DFT results

At the r2SCAN meta-GGA level, VPd5 in Cmmm shows an incompressibility of 183 GPa.
According to GGA-PBEsol, trigonal LiAlS₂ in P3m1, No. 156 has an incompressibility of 64 GPa.
According to r2SCAN meta-GGA, hexagonal YZrNi₂Si₂ in P6̄m2, No. 187 has an incompressibility of 135 GPa.
At the r2SCAN meta-GGA level, tetragonal Sc₈InS₄ in I4/m, No. 87 shows an incompressibility of 81 GPa.
According to r2SCAN meta-GGA, orthorhombic Hf₄C₃O in Cmmm, No. 65 has an incompressibility of 242 GPa.
At the GGA-PBEsol level, Ti2RuRh in Fm-3m shows an incompressibility of 221 GPa.
At the r²SCAN+rVV10 level, Nb2CSe2 in P3m1 shows an incompressibility of 73 GPa.
According to GGA-PBEsol, cubic CaSi₂ in P4₃32, No. 212 has an incompressibility of 68 GPa.
At the r²SCAN+U+rVV10 level, rhombohedral ordered W₀.₅Mo₀.₅F₃ in R3̄, No. 148 shows an incompressibility of 40 GPa.
At the r2SCAN meta-GGA level, tetragonal Ca₂MgZn₄Ga₃ in P4̄m2, No. 115 shows an incompressibility of 60 GPa.
At the r2SCAN meta-GGA level, Ti3NbC2 in R-3m shows an incompressibility of 159 GPa.
According to r2SCAN meta-GGA, cubic ZrIr₇ in Fm3̄m, No. 225 has an incompressibility of 331 GPa.